At the HSE06 hybrid DFT level, ZrTi4Ir (space group C2/m) shows a mean density of states in a window of roughly ±0.2 eV centred on E_F of 0.589 states/eV per atom.
At the DFT (PBEsol) level, K2Mg2PSb (space group P4mm) shows a lowest zone-centre optic mode frequency (negative when imaginary) of 86.17 1/cm.
According to r2SCAN+U, Sr2CrMoO6 (space group P21/c) has an E_f of -2.7 eV/atom.
According to r2SCAN meta-GGA, Li6PdH8 (space group Fm-3m) has an E_f of -0.4 eV/atom.
At the r2SCAN+rVV10 shifted to the HSE06 gap level, C4H4F3LiO6S (space group P21/c) shows an index of refraction at 589 nm for light polarized 54° from the c-axis of 1.47, an index of refraction for b-polarized light (589 nm) of 1.53 and a refractive index at 589 nm in a direction 36° from the a axis of 1.54.
At the r2SCAN+SOC level, the (11-20) surface of HfZr2NbN4 (space group R-3m) (6.4 Å film) shows a WF of 3.1 eV.
According to r2SCAN+rVV10 and HSE06, monoclinic EuI2 has an ε_∞ of 4.10, a lattice contribution to the static dielectric constant of 3.57, a real part of the refractive index of 2.02, an optical birefringence of 0.044, an optical reflectivity at photon energies below E_g of 0.115 and an electronic contribution to the polarizability of 14.5 Å³ per formula unit.
At the r2SCAN meta-GGA level, VWMn4 (space group F-43m) shows a shear modulus of 110 GPa, a modulus of elasticity in tension of 261 GPa, a Poisson's ratio (μ) of 0.19, a density of 9.91 g/cm³, a bulk modulus of 141 GPa and a universal elastic anisotropy index of 0.04.
At the r2SCAN+rVV10 level, amorphous Hf58La34Sr8 oxide (remark: a learned potential made the glass) shows a Born effective charge averaged over Hf atoms of 4.75 e, a Born effective charge averaged over La atoms of 4.18 e, a Born effective charge averaged over O atoms of -2.50 e and a Born effective charge averaged over Sr atoms of 2.59 e.
At the r2SCAN+rVV10 with HSE06 band edges level, N on Se's site in 1T-HfSe2 (space group P-3m1) shows a transition level ε(0/-) measured from the VBM of 0.01 eV and a transition level ε(0/-) measured down from the CBM of 1.14 eV.
At the DFT (PBEsol) level, Zr7P4 (space group C2/m) shows an electron–phonon mass-enhancement parameter λ of 0.38, a Σλ_ν/λ for the three lowest phonon branches (ν = 1–3) of 15 %, a T_c of 0.22 K, a T_c^aniso of 0.24 K, a McMillan T_c of 0.27 K and an Allen–Dynes T_c of 0.27 K.
At the r2SCAN meta-GGA level, YMnNi2 (space group R-3m) shows an E_f of -0.3 eV/atom.